DFT results

| formula | symmetry | case | method | largest local d moment surviving at long times in the paramagnet [μB] | instantaneous d-shell moment (maximum over sites) [μB] |
|---|---|---|---|---|---|
| Ba3ScFe2O9 | P-3m1, No. 164 | neutral Ba vacancy (site 1 of 2), 30-atom cell | PBEsol+DMFT | 2.995 | 3.248 |